Simulation summary

BaCuP (I41md) was studied in r2SCAN+rVV10, where its field gradient Vzz at Cu equals 12.53 10²¹ V/m², its asymmetry η of the gradient at Cu equals 0.10, its quadrupole resonance frequency of ⁶³Cu equals 33.37 MHz and its quadrupole coupling of ⁶³Cu equals 66.63 MHz.